[DFT (r2SCAN)] half-Heusler ZrPtSn, temperature: 300: maximum directional lattice thermal conductivity at 300 K from the Boltzmann transport equation with r2SCAN = 16.53 W m⁻¹ K⁻¹, smallest principal value of the lattice thermal conductivity tensor at 300 K from the Boltzmann transport equation with r²SCAN = 16.53 W m⁻¹ K⁻¹, κ_ph anisotropy ratio (max/min, 300 K, r2SCAN-BTE) = 1.00, average lattice thermal conductivity κ_L at 300 K without isotope scattering (Boltzmann transport equation, r2SCAN) = 17.41 W m⁻¹ K⁻¹, mean fractional phonon linewidth at T = 300 K from r²SCAN Boltzmann transport calculations = 0.4 %, off-diagonal share of the lattice thermal conductivity at 300 K from r2SCAN Boltzmann transport = 0.0 %
[DFT (r2SCAN)] RbB3O5 in P212121, temperature: 300: maximum directional lattice thermal conductivity at 300 K from the Boltzmann transport equation with r2SCAN = 1.88 W m⁻¹ K⁻¹, average lattice thermal conductivity κ_L at 300 K without isotope scattering (Boltzmann transport equation, r2SCAN) = 1.56 W m⁻¹ K⁻¹, four-phonon scattering rate of heat-carrying phonons normalized to their total rate at 300 K (Boltzmann equation, r2SCAN functional) = 14 %, Λ at κ_cum/κ_L = 0.5 (r2SCAN phonon BTE, 300 K) = 3.1 nm
[DFT (r2SCAN)] SmThN2Br in P2/m: maximum directional lattice thermal conductivity at 300 K from the Boltzmann transport equation with r2SCAN = 9.07 W m⁻¹ K⁻¹, Λ at κ_cum/κ_L = 0.5 (r2SCAN phonon BTE, 300 K) = 34.5 nm, average lattice thermal conductivity κ_L at 300 K without isotope scattering (Boltzmann transport equation, r2SCAN) = 6.07 W m⁻¹ K⁻¹, four-phonon scattering rate of heat-carrying phonons normalized to their total rate at 300 K (Boltzmann equation, r2SCAN functional) = 13 %
[DFT (r2SCAN)] KBeSb in P-6m2, temperature: 300, grain: 50: maximum directional lattice thermal conductivity at 300 K from the Boltzmann transport equation with r2SCAN = 11.58 W m⁻¹ K⁻¹, average lattice thermal conductivity κ_L at 300 K without isotope scattering (Boltzmann transport equation, r2SCAN) = 8.53 W m⁻¹ K⁻¹, four-phonon scattering rate of heat-carrying phonons normalized to their total rate at 300 K (Boltzmann equation, r2SCAN functional) = 26 %, Λ at κ_cum/κ_L = 0.5 (r2SCAN phonon BTE, 300 K) = 38.7 nm, fraction of bulk lattice thermal conductivity retained at a grain size of 50 nm at 300 K (r2SCAN) = 50 %
[DFT (r2SCAN)] BaAl2S4 in Cccm: maximum directional lattice thermal conductivity at 300 K from the Boltzmann transport equation with r2SCAN = 9.87 W m⁻¹ K⁻¹, Λ at κ_cum/κ_L = 0.5 (r2SCAN phonon BTE, 300 K) = 20.4 nm, average lattice thermal conductivity κ_L at 300 K without isotope scattering (Boltzmann transport equation, r2SCAN) = 4.95 W m⁻¹ K⁻¹, four-phonon scattering rate of heat-carrying phonons normalized to their total rate at 300 K (Boltzmann equation, r2SCAN functional) = 8 %
[DFT (r2SCAN)] Sr3UN4 in Fmm2: maximum directional lattice thermal conductivity at 300 K from the Boltzmann transport equation with r2SCAN = 6.02 W m⁻¹ K⁻¹, Λ at κ_cum/κ_L = 0.5 (r2SCAN phonon BTE, 300 K) = 36.2 nm, average lattice thermal conductivity κ_L at 300 K without isotope scattering (Boltzmann transport equation, r2SCAN) = 4.85 W m⁻¹ K⁻¹, four-phonon scattering rate of heat-carrying phonons normalized to their total rate at 300 K (Boltzmann equation, r2SCAN functional) = 14 %
[DFT (r2SCAN)] Ce2ON2 in P-3m1, temperature: 300: maximum directional lattice thermal conductivity at 300 K from the Boltzmann transport equation with r2SCAN = 4.66 W m⁻¹ K⁻¹, average lattice thermal conductivity κ_L at 300 K without isotope scattering (Boltzmann transport equation, r2SCAN) = 4.62 W m⁻¹ K⁻¹, four-phonon scattering rate of heat-carrying phonons normalized to their total rate at 300 K (Boltzmann equation, r2SCAN functional) = 18 %, Λ at κ_cum/κ_L = 0.5 (r2SCAN phonon BTE, 300 K) = 9.6 nm
[r2SCAN+rVV10] CsIn3Al2Te8 in C2/m, temperature: 300: maximum directional lattice thermal conductivity at 300 K from the Boltzmann transport equation with r2SCAN = 1.27 W m⁻¹ K⁻¹, average lattice thermal conductivity κ_L at 300 K without isotope scattering (Boltzmann transport equation, r2SCAN) = 0.66 W m⁻¹ K⁻¹, mean relative phonon linewidth at 300 K (dispersion-corrected r2SCAN) = 4.8 %, wave-like tunneling fraction of the lattice thermal conductivity at 300 K from r2SCAN with van der Waals corrections = 20 %, four-phonon scattering rate of heat-carrying phonons normalized to their total rate at 300 K (Boltzmann equation, r2SCAN functional) = 16 %, Λ at κ_cum/κ_L = 0.5 (r2SCAN phonon BTE, 300 K) = 4.0 nm
[DFT (r2SCAN)] cubic perovskite LiBaF3, temperature: 300: maximum directional lattice thermal conductivity at 300 K from the Boltzmann transport equation with r2SCAN = 3.26 W m⁻¹ K⁻¹, smallest principal value of the lattice thermal conductivity tensor at 300 K from the Boltzmann transport equation with r²SCAN = 3.26 W m⁻¹ K⁻¹, κ_ph anisotropy ratio (max/min, 300 K, r2SCAN-BTE) = 1.00, average lattice thermal conductivity κ_L at 300 K without isotope scattering (Boltzmann transport equation, r2SCAN) = 3.27 W m⁻¹ K⁻¹, mean phonon Γ/ω (r2SCAN, 300 K) = 4.7 %, off-diagonal share of the lattice thermal conductivity at 300 K from r2SCAN Boltzmann transport = 10 %
[DFT (r2SCAN)] BaSi2B2O8 in Pnma, temperature: 300: maximum directional lattice thermal conductivity at 300 K from the Boltzmann transport equation with r2SCAN = 5.87 W m⁻¹ K⁻¹, average lattice thermal conductivity κ_L at 300 K without isotope scattering (Boltzmann transport equation, r2SCAN) = 4.60 W m⁻¹ K⁻¹, four-phonon scattering rate of heat-carrying phonons normalized to their total rate at 300 K (Boltzmann equation, r2SCAN functional) = 6 %, Λ at κ_cum/κ_L = 0.5 (r2SCAN phonon BTE, 300 K) = 43.8 nm
[DFT (r2SCAN)] Tl4Al3Si3O12Cl in P-43n, temperature: 300: maximum directional lattice thermal conductivity at 300 K from the Boltzmann transport equation with r2SCAN = 1.38 W m⁻¹ K⁻¹, average lattice thermal conductivity κ_L at 300 K without isotope scattering (Boltzmann transport equation, r2SCAN) = 1.38 W m⁻¹ K⁻¹, four-phonon scattering rate of heat-carrying phonons normalized to their total rate at 300 K (Boltzmann equation, r2SCAN functional) = 12 %, Λ at κ_cum/κ_L = 0.5 (r2SCAN phonon BTE, 300 K) = 2.5 nm
[DFT (r2SCAN)] omeiite (OsAs2) in Pnnm, temperature: 300: maximum directional lattice thermal conductivity at 300 K from the Boltzmann transport equation with r2SCAN = 31.01 W m⁻¹ K⁻¹, smallest principal value of the lattice thermal conductivity tensor at 300 K calculated with the r²SCAN functional = 27.60 W m⁻¹ K⁻¹, κ_ph anisotropy (most conductive over least conductive direction) at T = 300 K in r2SCAN = 1.1, average lattice thermal conductivity κ_L at 300 K without isotope scattering (Boltzmann transport equation, r2SCAN) = 29.92 W m⁻¹ K⁻¹, mean phonon Γ/ω (r2SCAN, 300 K) = 0.3 %, off-diagonal share of the lattice thermal conductivity at 300 K from r2SCAN Boltzmann transport = 0.0 %
[DFT (r2SCAN)] BaPr2ZnS5 in I4/mcm: maximum directional lattice thermal conductivity at 300 K from the Boltzmann transport equation with r2SCAN = 1.39 W m⁻¹ K⁻¹, Λ at κ_cum/κ_L = 0.5 (r2SCAN phonon BTE, 300 K) = 17.7 nm, average lattice thermal conductivity κ_L at 300 K without isotope scattering (Boltzmann transport equation, r2SCAN) = 1.39 W m⁻¹ K⁻¹, four-phonon scattering rate of heat-carrying phonons normalized to their total rate at 300 K (Boltzmann equation, r2SCAN functional) = 9 %
[DFT (r2SCAN)] M'-type DyTaO4: maximum directional lattice thermal conductivity at 300 K from the Boltzmann transport equation with r2SCAN = 8.88 W m⁻¹ K⁻¹, Λ at κ_cum/κ_L = 0.5 (r2SCAN phonon BTE, 300 K) = 30.0 nm, average lattice thermal conductivity κ_L at 300 K without isotope scattering (Boltzmann transport equation, r2SCAN) = 7.08 W m⁻¹ K⁻¹, four-phonon scattering rate of heat-carrying phonons normalized to their total rate at 300 K (Boltzmann equation, r2SCAN functional) = 4 %
[DFT (r2SCAN)] CaBeZnAs2 in P3m1, temperature: 300, grain: 50: maximum directional lattice thermal conductivity at 300 K from the Boltzmann transport equation with r2SCAN = 5.64 W m⁻¹ K⁻¹, average lattice thermal conductivity κ_L at 300 K without isotope scattering (Boltzmann transport equation, r2SCAN) = 4.82 W m⁻¹ K⁻¹, four-phonon scattering rate of heat-carrying phonons normalized to their total rate at 300 K (Boltzmann equation, r2SCAN functional) = 7 %, Λ at κ_cum/κ_L = 0.5 (r2SCAN phonon BTE, 300 K) = 35.3 nm, fraction of bulk lattice thermal conductivity retained at a grain size of 50 nm at 300 K (r2SCAN) = 56 %
[DFT (r2SCAN)] NaZn2InTe4 in Pmn21, temperature: 300: maximum directional lattice thermal conductivity at 300 K from the Boltzmann transport equation with r2SCAN = 1.86 W m⁻¹ K⁻¹, average lattice thermal conductivity κ_L at 300 K without isotope scattering (Boltzmann transport equation, r2SCAN) = 1.74 W m⁻¹ K⁻¹, four-phonon scattering rate of heat-carrying phonons normalized to their total rate at 300 K (Boltzmann equation, r2SCAN functional) = 17 %, Λ at κ_cum/κ_L = 0.5 (r2SCAN phonon BTE, 300 K) = 40.1 nm
[DFT (r2SCAN)] TiPN3 in C2/c, temperature: 300, grain: 20: maximum directional lattice thermal conductivity at 300 K from the Boltzmann transport equation with r2SCAN = 23.72 W m⁻¹ K⁻¹, smallest principal value of the lattice thermal conductivity tensor at 300 K from the Boltzmann transport equation with r²SCAN = 15.43 W m⁻¹ K⁻¹, κ_ph anisotropy ratio (max/min, 300 K, r2SCAN-BTE) = 1.54, average lattice thermal conductivity κ_L at 300 K without isotope scattering (Boltzmann transport equation, r2SCAN) = 19.49 W m⁻¹ K⁻¹, mean fractional phonon linewidth at T = 300 K from r²SCAN Boltzmann transport calculations = 1.0 %, off-diagonal share of the lattice thermal conductivity at 300 K from r2SCAN Boltzmann transport = 3 %
[DFT (r2SCAN)] Th2COCl2 in P-4m2, temperature: 300: maximum directional lattice thermal conductivity at 300 K from the Boltzmann transport equation with r2SCAN = 5.63 W m⁻¹ K⁻¹, smallest principal value of the lattice thermal conductivity tensor at 300 K calculated with the r²SCAN functional = 1.33 W m⁻¹ K⁻¹, κ_ph anisotropy (most conductive over least conductive direction) at T = 300 K in r2SCAN = 4.2, average lattice thermal conductivity κ_L at 300 K without isotope scattering (Boltzmann transport equation, r2SCAN) = 4.22 W m⁻¹ K⁻¹, mean phonon Γ/ω (r2SCAN, 300 K) = 2.3 %, off-diagonal share of the lattice thermal conductivity at 300 K from r2SCAN Boltzmann transport = 4 %
[DFT (r2SCAN)] ZnGa2TiN4 in I-42m, temperature: 300: maximum directional lattice thermal conductivity at 300 K from the Boltzmann transport equation with r2SCAN = 61.58 W m⁻¹ K⁻¹, average lattice thermal conductivity κ_L at 300 K without isotope scattering (Boltzmann transport equation, r2SCAN) = 64.81 W m⁻¹ K⁻¹, four-phonon scattering rate of heat-carrying phonons normalized to their total rate at 300 K (Boltzmann equation, r2SCAN functional) = 4 %, Λ at κ_cum/κ_L = 0.5 (r2SCAN phonon BTE, 300 K) = 241.3 nm
[DFT (r2SCAN)] MoPN in P3m1, temperature: 300: maximum directional lattice thermal conductivity at 300 K from the Boltzmann transport equation with r2SCAN = 114.47 W m⁻¹ K⁻¹, average lattice thermal conductivity κ_L at 300 K without isotope scattering (Boltzmann transport equation, r2SCAN) = 113.33 W m⁻¹ K⁻¹, four-phonon scattering rate of heat-carrying phonons normalized to their total rate at 300 K (Boltzmann equation, r2SCAN functional) = 1 %, Λ at κ_cum/κ_L = 0.5 (r2SCAN phonon BTE, 300 K) = 155.9 nm
[DFT (r2SCAN)] wolframite-type ScNbO4 in P2/c, temperature: 300: maximum directional lattice thermal conductivity at 300 K from the Boltzmann transport equation with r2SCAN = 10.90 W m⁻¹ K⁻¹, average lattice thermal conductivity κ_L at 300 K without isotope scattering (Boltzmann transport equation, r2SCAN) = 8.50 W m⁻¹ K⁻¹, four-phonon scattering rate of heat-carrying phonons normalized to their total rate at 300 K (Boltzmann equation, r2SCAN functional) = 4 %, Λ at κ_cum/κ_L = 0.5 (r2SCAN phonon BTE, 300 K) = 23.9 nm, lattice thermal conductivity along the a axis at 300 K from the Boltzmann transport equation with r2SCAN = 8.74 W m⁻¹ K⁻¹, r2SCAN lattice thermal conductivity κ_L in the b direction at 300 K from the phonon Boltzmann equation = 5.97 W m⁻¹ K⁻¹
[DFT (r2SCAN)] ThTiO4 in P21/c, temperature: 300: maximum directional lattice thermal conductivity at 300 K from the Boltzmann transport equation with r2SCAN = 3.27 W m⁻¹ K⁻¹, average lattice thermal conductivity κ_L at 300 K without isotope scattering (Boltzmann transport equation, r2SCAN) = 2.93 W m⁻¹ K⁻¹, four-phonon scattering rate of heat-carrying phonons normalized to their total rate at 300 K (Boltzmann equation, r2SCAN functional) = 8 %, Λ at κ_cum/κ_L = 0.5 (r2SCAN phonon BTE, 300 K) = 16.2 nm
[DFT (r2SCAN)] ZnGa3TiN5 in C2221, temperature: 300: maximum directional lattice thermal conductivity at 300 K from the Boltzmann transport equation with r2SCAN = 62.94 W m⁻¹ K⁻¹, average lattice thermal conductivity κ_L at 300 K without isotope scattering (Boltzmann transport equation, r2SCAN) = 61.07 W m⁻¹ K⁻¹, four-phonon scattering rate of heat-carrying phonons normalized to their total rate at 300 K (Boltzmann equation, r2SCAN functional) = 4 %, Λ at κ_cum/κ_L = 0.5 (r2SCAN phonon BTE, 300 K) = 267.3 nm, lattice thermal conductivity along the a axis at 300 K from the Boltzmann transport equation with r2SCAN = 60.11 W m⁻¹ K⁻¹, r2SCAN lattice thermal conductivity κ_L in the b direction at 300 K from the phonon Boltzmann equation = 48.23 W m⁻¹ K⁻¹
[r2SCAN+rVV10] K2Hg3Se4 in Pbcn, temperature: 300: maximum directional lattice thermal conductivity at 300 K from the Boltzmann transport equation with r2SCAN = 0.47 W m⁻¹ K⁻¹, average lattice thermal conductivity κ_L at 300 K without isotope scattering (Boltzmann transport equation, r2SCAN) = 0.37 W m⁻¹ K⁻¹, four-phonon scattering rate of heat-carrying phonons normalized to their total rate at 300 K (Boltzmann equation, r2SCAN functional) = 30 %, Λ at κ_cum/κ_L = 0.5 (r2SCAN phonon BTE, 300 K) = 6.6 nm
[DFT (r2SCAN)] K2UO4 in Pbam, temperature: 300: maximum directional lattice thermal conductivity at 300 K from the Boltzmann transport equation with r2SCAN = 9.41 W m⁻¹ K⁻¹, smallest principal value of the lattice thermal conductivity tensor at 300 K calculated with the r²SCAN functional = 2.04 W m⁻¹ K⁻¹, κ_ph anisotropy (most conductive over least conductive direction) at T = 300 K in r2SCAN = 4.6, average lattice thermal conductivity κ_L at 300 K without isotope scattering (Boltzmann transport equation, r2SCAN) = 4.61 W m⁻¹ K⁻¹, mean phonon Γ/ω (r2SCAN, 300 K) = 2.7 %, off-diagonal share of the lattice thermal conductivity at 300 K from r2SCAN Boltzmann transport = 5 %
[DFT (r2SCAN)] post-perovskite NaZnF3 in Cmcm, temperature: 300: maximum directional lattice thermal conductivity at 300 K from the Boltzmann transport equation with r2SCAN = 3.66 W m⁻¹ K⁻¹, smallest principal value of the lattice thermal conductivity tensor at 300 K calculated with the r²SCAN functional = 1.78 W m⁻¹ K⁻¹, κ_ph anisotropy (most conductive over least conductive direction) at T = 300 K in r2SCAN = 2.1, average lattice thermal conductivity κ_L at 300 K without isotope scattering (Boltzmann transport equation, r2SCAN) = 2.80 W m⁻¹ K⁻¹, mean fractional phonon linewidth at T = 300 K from r²SCAN Boltzmann transport calculations = 5.4 %, Λ at κ_cum/κ_L = 0.5 (r2SCAN phonon BTE, 300 K) = 5.1 nm
[DFT (r2SCAN)] 2H-NaTaS2, temperature: 300: maximum directional lattice thermal conductivity at 300 K from the Boltzmann transport equation with r2SCAN = 26.14 W m⁻¹ K⁻¹, smallest principal value of the lattice thermal conductivity tensor at 300 K calculated with the r²SCAN functional = 5.68 W m⁻¹ K⁻¹, κ_ph anisotropy (most conductive over least conductive direction) at T = 300 K in r2SCAN = 4.6, average lattice thermal conductivity κ_L at 300 K without isotope scattering (Boltzmann transport equation, r2SCAN) = 19.43 W m⁻¹ K⁻¹, mean phonon Γ/ω (r2SCAN, 300 K) = 0.7 %, off-diagonal share of the lattice thermal conductivity at 300 K from r2SCAN Boltzmann transport = 0.0 %
[DFT (r2SCAN)] CsB3O5 in P212121, temperature: 300: maximum directional lattice thermal conductivity at 300 K from the Boltzmann transport equation with r2SCAN = 1.79 W m⁻¹ K⁻¹, average lattice thermal conductivity κ_L at 300 K without isotope scattering (Boltzmann transport equation, r2SCAN) = 1.37 W m⁻¹ K⁻¹, four-phonon scattering rate of heat-carrying phonons normalized to their total rate at 300 K (Boltzmann equation, r2SCAN functional) = 15 %, Λ at κ_cum/κ_L = 0.5 (r2SCAN phonon BTE, 300 K) = 2.7 nm